Simulation summary

Ge2RuI6 in C2/m was studied in HSE06, where its theoretical bandgap equals 0.98 eV.
Within HSE06, Na$_2$P$_2$O$_3$S$_3$ in P1 is found to have a theoretical bandgap of 5.27 eV.
Within r2SCAN+rVV10, K$_2$Sc$_2$Se$_3$S in Pm is found to have a theoretical bandgap of 1.72 eV.
GeSi3 in P-3m1 was studied in r2SCANh, where its theoretical bandgap equals 1.05 eV.